{"compound": "YAl3N4", "space_group": "Cm, monoclinic", "method": "r2SCAN", "electronic permittivity": 5.02, "ionic permittivity": 5.31, "refractive index": 2.24, "birefringence": 0.074, "reflectance below the gap": 0.146, "electronic polarisability [Å³ per formula unit]": 13.4}
{"compound": "Rh2MnGe", "space_group": "P4/mmm, tetragonal", "method": "r2SCAN", "electrons per atom (filled shells, Ge 4p)": 2.8, "band centre from the Fermi level (filled shells, Ge 4p) [eV]": -4.80}
{"compound": "YMgNi10", "space_group": "Pmmm, orthorhombic", "method": "r2SCAN", "plasma frequency [eV]": 4.10, "rms Fermi velocity [×10⁵ m/s]": 3.22, "resistivity times mean free path [×10⁻¹⁶ Ω m²]": 11.2, "lowest plasma frequency [eV]": 3.83, "highest plasma frequency [eV]": 4.33, "resistivity times mean free path along best axis [×10⁻¹⁶ Ω m²]": 9.10}
{"compound": "VMoSi2C4", "space_group": "P3m1, trigonal", "method": "PET-OMat-S (machine-learned potential)", "formation energy [eV per atom]": 0.1}
{"compound": "ordered Al0.25Sc0.25In0.5N", "space_group": "P2/m, monoclinic", "method": "HSE06", "calculated smallest direct gap [eV]": 2.522}
{"compound": "Ac2CdTcO6", "space_group": "C2/m, monoclinic", "method": "r2SCAN shifted to the HSE06 gap", "refractive index at 589 nm (at 39° from b)": 2.20, "refractive index at 589 nm (at 41° from a)": 2.20, "refractive index at 589 nm (at 17° from c)": 2.23}
{"compound": "ordered CuSe0.5S0.5", "space_group": "I-42d, tetragonal", "method": "r2SCAN", "wavelength (dip in reflectance) [nm]": 490, "reflectance (dip in reflectance) [%]": 7}
{"compound": "L11 PtCu", "space_group": "R-3m, rhombohedral", "system": "(11-20) plane strained biaxially by +4.5%, remaining dimensions unchanged", "method": "PET-OMAD-S (machine-learned potential)", "lowest optical phonon at the zone centre (negative if imaginary) [cm⁻¹]": 83.80}
{"compound": "Pb5Se4Te", "space_group": "R3m", "method": "r2SCAN", "formation energy [eV per atom]": -0.5}
{"compound": "Cu2HgSiTe3S", "space_group": "Cm, monoclinic", "method": "r2SCAN+rVV10 and r2SCAN", "elastic constant (C44) [GPa]": 32.9, "elastic constant (C55) [GPa]": 33.2, "elastic constant (C66) [GPa]": 16.4, "elastic constant (C15) [GPa]": -0.5, "elastic constant (C25) [GPa]": -0.7, "elastic constant (C35) [GPa]": -3.2}
{"compound": "LaRh3Sb", "space_group": "Imma, orthorhombic", "method": "r2SCAN", "volume [Å³ per atom]": 19}
{"compound": "BaCu8P4", "space_group": "I4/m, tetragonal", "system": "(310) surface plane, top layer Cu, then Cu and Cu", "method": "r2SCAN", "tensile surface stress averaged over directions [N/m]": 0.6}
{"compound": "CaLa8Co2", "space_group": "C2/m", "method": "r2SCAN", "plasma frequency [eV]": 1.96, "rms Fermi velocity [×10⁵ m/s]": 2.20, "resistivity times mean free path [×10⁻¹⁶ Ω m²]": 30.7, "lowest plasma frequency [eV]": 1.77, "highest plasma frequency [eV]": 2.15, "resistivity times mean free path along best axis [×10⁻¹⁶ Ω m²]": 26.4}
{"compound": "MnRhIrGa", "space_group": "F-43m, cubic", "method": "r2SCAN", "remark": "metallic, and in good metals electrons carry most of the heat", "bulk over shear modulus": 2.46, "longitudinal sound speed [km/s]": 5.15, "transverse sound speed [km/s]": 2.64, "mean sound speed [km/s]": 2.96, "Debye temperature [K]": 368, "minimum lattice thermal conductivity [W/(m K)]": 1.0}
{"compound": "Y3AuIn3Ge2", "space_group": "P-62m, hexagonal", "method": "r2SCAN", "mean interband ε2 from 800 to 2500 nm": 35}
{"compound": "CaCu2F8", "space_group": "I422, tetragonal", "method": "r2SCAN with spin–orbit coupling", "remark": "The undoped crystal's own electrons and holes change the coefficient by 10 μV/K or more up to 10¹⁸ per cm³ at 900 K, and the second set's often at heavier doping and lower temperature too. Those values hang on the gap, and on giving electrons and holes the same relaxation time. r2SCAN usually makes a gap too narrow. HSE06 gives these bands a gap of 3.84 eV; The holes are so heavy that they may hop rather than move in bands, which the calculation assumes", "undoped Seebeck coefficient with scattering by density of states (900 K) [μV/K]": -621}
{"compound": "AuInSe2", "space_group": "I-42m, tetragonal", "system": "holes", "method": "HSE06 with spin–orbit coupling", "highest power factor over relaxation time (300 K) [×10¹⁰ W/(m K² s)]": 11, "highest power factor over relaxation time (600 K) [×10¹⁰ W/(m K² s)]": 28, "highest power factor over relaxation time (900 K) [×10¹⁰ W/(m K² s)]": 37}
{"compound": "BeZnGe2As4", "space_group": "I-42m, tetragonal", "method": "HSE06 with spin–orbit coupling", "electron effective mass [electron masses]": 0.14}
{"compound": "film of ruthenium aluminide (100) on MgMoN2 (0001), fit 3", "method": "r2SCAN+rVV10", "shortest distance across [Å]": 2.62, "interface dipole [eV]": 0.864}
{"compound": "Sc7NCl12", "space_group": "R-3, rhombohedral", "method": "r2SCAN", "shear modulus [GPa]": 26, "Young's modulus [GPa]": 61}
{"compound": "Mn2RhIr", "space_group": "I4/mmm, tetragonal", "method": "r2SCAN", "electrons per atom (filled shells, Mn 3d)": 5.5, "band centre from the Fermi level (filled shells, Mn 3d) [eV]": -3.07, "electrons per atom (filled shells, Rh 4d)": 8.3, "band centre from the Fermi level (filled shells, Rh 4d) [eV]": -2.97, "electrons per atom (filled shells, Ir 5d)": 8.0, "band centre from the Fermi level (filled shells, Ir 5d) [eV]": -3.18}
{"compound": "melt-quenched amorphous silicon-nitrogen (66 at.% Si and 34 at.% N, 2.551 g/cc)", "method": "r2SCAN+rVV10", "remark": "a learned potential made the glass", "harmonic heat capacity (500 K) [J/(g K)]": 0.901, "harmonic heat capacity (600 K) [J/(g K)]": 0.945}
{"compound": "powellite (calcium molybdate)", "system": "point defect N_O", "method": "r2SCAN with HSE06 band edges", "remark": "further charges may be stable", "unpaired electrons (charge +3)": 0.00, "unpaired electrons (charge +1)": 0.00, "unpaired electrons (charge 0)": 1, "unpaired electrons (charge -1)": 0.00}
{"compound": "Na3VO3S", "space_group": "R3c, rhombohedral", "method": "r2SCAN", "elastic constant (C11) [GPa]": 59.7, "elastic constant (C12) [GPa]": 28.9, "elastic constant (C13) [GPa]": 28.7, "elastic constant (C33) [GPa]": 64.8, "elastic constant (C44) [GPa]": 24.3, "elastic constant (C14) [GPa]": 5.8}
{"compound": "ordered Mg0.25Cd0.5Zn0.25S", "space_group": "Pm, monoclinic", "method": "r2SCAN", "formation energy [eV per atom]": -1.1}
{"compound": "YRuRh2C", "space_group": "P4/mmm, tetragonal", "method": "PBEsol", "elastic constant C33 [GPa]": 424.6, "elastic constant C44 [GPa]": 108.7, "Poisson's ratio (Hill average)": 0.301, "longitudinal speed of sound in a polycrystal [km/s]": 6.142, "transverse speed of sound in a polycrystal [km/s]": 3.274, "elastic Debye temperature [K]": 452.5}
{"compound": "Rb3GeF7", "space_group": "P4/mbm, tetragonal", "method": "r2SCAN", "energy above hull [meV/atom]": 0.0, "cohesive energy [eV/atom]": 4.10, "density [g/cm³]": 4.07}
{"compound": "SnSi5", "space_group": "Imm2", "system": "-1.5% uniaxial strain along [001]", "method": "PET-OMAD-S (machine-learned potential)", "energy relative to the unstrained cell [meV/atom]": 1.194, "uniaxial stress, positive in tension [GPa]": -1.122}
{"compound": "Ti2WNbC4", "space_group": "P4mm, tetragonal", "method": "PET-MAD-S 1.6 (machine-learned potential)", "volume [Å³ per atom]": 11}
{"compound": "ordered W0.25Mo0.75Se0.5Te1.5", "space_group": "Cm, monoclinic", "system": "neutral point defect V_Se (site 1 of 2), calculated in a cell of 24 atoms", "method": "PBEsol+DMFT", "largest lasting moment of a d shell in the paramagnet [μB]": 0.246, "largest instantaneous moment of a d shell [μB]": 1.839}
{"compound": "Cs3Rb3VI8", "space_group": "R-3m", "method": "r2SCAN+U+rVV10", "magnetic moment [μB per atom]": 0.2}
{"compound": "MgCd3Zn3Se7", "space_group": "R3m", "method": "PBEsol+D3(BJ)", "remark": "doubtful: it includes the strain energy of another functional's geometry", "formation energy [eV per atom]": -0.5}